First-principles data

At the r2SCAN+rVV10 level, monoclinic Sr₂(CN₂)Cl₂ (C2/m, #12) shows a cell volume V of 291.6 Å³, a number of formula units Z of 2 and a volume per atom of 20.83 Å³.
According to r2SCAN meta-GGA, NbCoRu (P63/mmc) has a cell volume V (6 atoms) of 82.02 Å³ and a volume per atom of 13.67 Å³.
According to r2SCAN meta-GGA, ZrSi2-type HfSi₂ has a cell volume V (12 atoms) of 194.1 Å³ and a volume per atom of 16.18 Å³.
At the DFT-LDA level, inverse spinel CuFe₂O₄ (Imma, #74) shows a cell volume V of 260.4 Å³, a number of formula units Z of 4 and a volume per atom of 9.300 Å³.
At the r2SCAN meta-GGA level, orthorhombic CeNiGa₂ (Cmmm, #65) shows a cell volume V (16 atoms) of 303.2 Å³ and a volume per atom of 18.95 Å³.
At the DFT (PBEsol) level, Ta2Nb3N5 (P-6m2) shows a cell volume V (10 atoms) of 106.5 Å³.
At the DFT (PBEsol) level, tetragonal Mg₅ZnO₆ (P4/mmm, #123) shows a cell volume V of 112.9 Å³ and a number of atoms in the cell of 12.
At the PET-OMat-S (machine-learned potential) level, hexagonal Zr₂RuGa₃ (P6₃/mmc, #194) shows a cell volume V of 203.5 Å³, a number of atoms in the cell of 12 and a volume per atom of 16.96 Å³.
At the DFT (PBEsol) level, hexagonal CdO (P6₃mc, #186) shows a cell volume V of 322.4 Å³ and a number of formula units Z of 10.
At the r2SCAN meta-GGA level, triclinic Hg₇Ga₁₁Ge₇P₂₅ (P1, #1) shows a cell volume V of 1069 Å³ and a number of formula units Z of 1.
At the r2SCAN+rVV10 level, double perovskite Ca₃WO₆ shows a cell volume V (20 atoms) of 254.2 Å³.
At the EAM (force field) level, tetragonal CoCu₂Al (P4mm, #99) (remark: doubtful: it relaxed to a cell whose proportions differ from the given one's by over 8%) shows a cell volume V of 51.30 Å³ and a number of formula units Z of 1.